orthorhombic BaNb$_2$O$_4$ (Pbcm) by r2SCAN meta-GGA -> cell volume (Z = 4) 400.7 Å³, volume per atom 14.31 Å³
monoclinic Y$_5$S$_6$ (C2/m) by r²SCAN+rVV10 -> unit cell volume 496.8 Å³, number of atoms in the cell 22
tetragonal Na$_3$NbO$_8$ (I$\bar{4}$2m) by GGA-PBEsol -> volume of the conventional unit cell (Z = 2) 293.1 Å³, volume per atom 12.21 Å³
orthorhombic NaRb$_3$H$_4$ (Pmmm) by DFT-LDA -> volume of the unit cell 172.7 Å³, number of formula units Z 1
rhombohedral PbSrPBr (R3m) by rev-vdW-DF2 -> unit-cell volume (hexagonal axes) 370.5 Å³, number of atoms in the cell 12
orthorhombic Li$_2$SiSe$_3$ (Imm2) by GGA-PBEsol -> volume of the unit cell (Z = 2) 267.5 Å³, volume per atom 22.29 Å³
tetragonal Mg$_2$Co$_3$Ni$_3$C$_2$ (P$\bar{4}$m2) by GGA-PBEsol -> volume of the conventional unit cell 105.5 Å³, number of formula units Z 1
PtCoSe2 (R-3m) by PET-OMAD-S (machine-learned potential) -> unit cell volume (hexagonal axes) 206.5 Å³, number of formula units Z 3
monoclinic Mg$_2$SbAs$_3$ (C2) by HSE12s -> unit cell volume 308.2 Å³, number of formula units Z 2
rhombohedral ZnGeO$_2$ (R3m) by r2SCAN meta-GGA -> unit cell volume (hexagonal axes) 153.6 Å³, number of atoms in the cell 12
monoclinic ordered GeSe$_{0.5}$Te$_{0.5}$ (Cm) by SevenNet-0 (machine-learned potential) -> cell volume 213.0 Å³, number of atoms in the cell 8, volume per atom 26.62 Å³
orthorhombic La$_2$NiGe$_6$ (Cmce) by r2SCAN meta-GGA -> cell volume (72 atoms) 1503 Å³, volume per atom 20.87 Å³
monoclinic Zn$_4$SSe$_2$Te (Cm) by DFT-LDA -> volume of the conventional unit cell 362.2 Å³, number of formula units Z 2, volume per atom 22.64 Å³
orthorhombic AcPdSn (Imm2) by r2SCAN meta-GGA -> volume of the unit cell 322.4 Å³, number of atoms in the cell 12, volume per atom 26.87 Å³
monoclinic Lu$_3$ScHf$_2$C$_4$ (C2) by GGA-PBEsol -> volume of the conventional unit cell (Z = 2) 318.7 Å³
orthorhombic BaZn$_2$Ge$_2$O$_7$ (Cmcm) by r2SCAN meta-GGA -> cell volume (48 atoms) 725.8 Å³